Computed values

* EuZn2As2 in P-3m1: r2SCAN nearest neighbours (Zn–As) 2.53 Å, nearest neighbours (Eu–As) 3.07 Å
* RbLuS2 in R-3m: r²SCAN+rVV10 electrons per atom (filled shells, Rb 4p) 6.0, band centre from the valence band top (filled shells, Rb 4p) -10.38 eV, electrons per atom (filled shells, Lu 5d) 1.8, electrons per atom (filled shells, Lu 4f) 14, band centre from the valence band top (filled shells, Lu 4f) -3.58 eV, electrons per atom (filled shells, S 3p) 4.9
* C-type Pu2O3: r²SCAN+U sizes of spin moments (with spin-orbit coupling, Pu) 4.20 μB, net spin moment (with spin-orbit coupling) 9.70 μB per formula unit
* Sc4S3 in Cmmm, (201) surface plane: r2SCAN adsorption energy of whole NH3 in r2SCAN -0.90 eV
* RuO2 in Pbcn, (001) surface plane: r2SCAN work function 5.4 eV [measured: RuO2 (P42/mnm): work function = 4.8 eV]
* Ti4InN in Cmcm: r2SCAN shear modulus 62 GPa
* Ni2MnIn in Fm-3m: r²SCAN + spin-orbit coupling orbital moments (spins along a, Ni) 0.034 μB, orbital moments (spins along a, Mn) 0.012 μB
* m-HfO2, substitutional Al impurity at the Hf site paired with a substitutional Ba impurity at the Hf site (Al_Hf–Ba_Hf): r2SCAN metastable transition level above valence band (-2/-3) 1.64 eV
* C26H24Cl2CoN8O10S2 in P-1: r²SCAN+rVV10 mean Bader charge (Co) 1.39 e, mean Bader charge (C) 0.27 e, mean Bader charge (O) -1.08 e, mean Bader charge (N) -1.02 e, mean Bader charge (H) 0.14 e, mean Bader charge (S) 0.40 e
* SnHg3S4 in P-43m: PET-MAD-S 1.6 (machine-learned potential) (remark: without LO-TO splitting) highest zone-center phonon frequency 252 cm⁻¹
* AgVP2S6 in P2/c, (100) surface, ending in S over 2 S: r²SCAN+rVV10 outer atoms move out from slab middle (S) 0.04 Å
* Ca2MgO3 in Immm, mobile electrons: r²SCAN + spin-orbit coupling Seebeck coefficient at 900 K (doping 1e+18 per cm³) -667 μV/K, Seebeck coefficient at 900 K (doping 1e+19 per cm³) -470 μV/K, Seebeck coefficient at 900 K (doping 1e+20 per cm³) -281 μV/K, Seebeck coefficient at 900 K (doping 1e+21 per cm³) -124 μV/K